| crystal | symmetry | functional | remark | result |
|---|---|---|---|---|
| Cu3NbS4 | I-42m | r²SCAN+rVV10 | - | unit-cell volume (16 atoms) 303.5 Å³ |
| AgInTe₂ | Pmn2₁ | DFT (PBEsol) | - | volume of the unit cell (8 atoms) 265.8 Å³; volume per atom 33.22 Å³ |
| Xe | Fm3̄m | r²SCAN+D3(BJ) | - | unit-cell volume (4 atoms) 245.0 Å³ |
| Co₇Cu | Imm2 | MACE-MPA-0 (machine-learned potential) | - | conventional cell volume 176.1 Å³; number of formula units Z 2 |
| Ba2YSbO6 | R-3 | GAM | - | unit cell volume (hexagonal axes, 30 atoms) 462.8 Å³; volume per atom 15.43 Å³ |
| Ta₃SBr₇ | Cm | rev-vdW-DF2 | - | unit cell volume 549.2 Å³; number of atoms in the cell 22; volume per atom 24.96 Å³ |
| CdSn₂O₂I₂ | C2/m | rev-vdW-DF2 | - | unit cell volume 351.4 Å³; number of formula units Z 2 |
| Pb₂GeSn | P4̄m2 | DFT (PBEsol) | - | unit cell volume 139.0 Å³; number of formula units Z 1 |
| CaPdCu2 | R3m | HISS | - | unit cell volume (hexagonal axes, Z = 3) 231.2 Å³; volume per atom 19.26 Å³ |
| CsMnPuCl₆ | P312 | r²SCAN+U | - | volume of the conventional unit cell 320.1 Å³; number of atoms in the cell 9; volume per atom 35.57 Å³ |
| W₂Te₃Se | Cm | r²SCAN+rVV10 | - | unit cell volume 588.1 Å³; number of atoms in the cell 24; volume per atom 24.50 Å³ |
| Cu3Au-type PtCu₃ | - | PW91 | - | unit cell volume (Z = 1) 51.49 Å³ |
| SrLaAgS₃ | C2/m | r2SCAN meta-GGA | - | cell volume V (24 atoms) 604.1 Å³ |
| L12 AuCu₃ | - | DFT-LDA | - | cell volume (4 atoms) 49.24 Å³ |
| Sn₄AlC₂Se | P6̄m2 | DFT (PBEsol) | - | unit cell volume (8 atoms) 147.6 Å³ |
| Nb2MoCo | P4/mmm | r2SCAN meta-GGA | - | unit cell volume 62.84 Å³; number of formula units Z 1 |
| TaTi₂C₂N | P3m1 | MACE-MPA-0 (machine-learned potential) | - | unit cell volume (Z = 1) 62.05 Å³; volume per atom 10.34 Å³ |
| Ga₄S₄TeSe | Imm2 | HSE06 hybrid DFT | - | volume of the conventional unit cell 513.9 Å³; number of formula units Z 2; volume per atom 25.69 Å³ |
| MoRu3Si2 | P4/mmm | PET-OMAD-S (machine-learned potential) | - | cell volume 77.62 Å³; number of formula units Z 1 |
| Na₂Se | Fdd2 | HSE06 hybrid DFT | - | unit-cell volume 607.3 Å³; number of atoms in the cell 24; volume per atom 25.30 Å³ |
| Sc₆Ni₂Si | Immm | DFT (PBEsol) | - | cell volume (36 atoms) 673.2 Å³ |
| LiFePO4 | Pnma | DFT-LDA | not the ground state | unit cell volume (28 atoms) 271.8 Å³ |
| B2 AuMg | Pm3̄m | r2SCAN meta-GGA | - | unit-cell volume (Z = 1) 34.85 Å³ |
| WTiSe₂Te₂ | P6̄m2 | r²SCAN+D3(BJ) | - | conventional cell volume 141.6 Å³; number of atoms in the cell 6; volume per atom 23.59 Å³ |
| B2 CuZn | - | DFT-LDA | - | unit cell volume 23.79 Å³; number of atoms in the cell 2; volume per atom 11.89 Å³ |
| BaCuTeF | P4/nmm | revPBE | - | volume of the conventional unit cell (Z = 2) 194.4 Å³; volume per atom 24.30 Å³ |
| NbIrNi4 | F-43m | DFT (PBEsol) | - | unit cell volume 284.0 Å³; number of formula units Z 4; volume per atom 11.83 Å³ |
| PbMg₂ZnSe₄ | Pm | HSE06 hybrid DFT | - | cell volume 221.0 Å³; number of atoms in the cell 8; volume per atom 27.63 Å³ |
| Ga₂AsBi | I4̄2d | r2SCAN meta-GGA | - | cell volume V 431.6 Å³; number of formula units Z 4; volume per atom 26.98 Å³ |
| AcTe₃ | P2₁/m | r²SCAN+rVV10 | - | unit cell volume 310.4 Å³; number of formula units Z 2 |
| BePdS2 | P-4m2 | r2SCAN meta-GGA | - | unit cell volume (Z = 2) 132.8 Å³; volume per atom 16.60 Å³ |
| GaZr2MoN5 | P-1 | r2SCAN meta-GGA | - | unit cell volume 436.0 Å³; number of formula units Z 4; volume per atom 12.11 Å³ |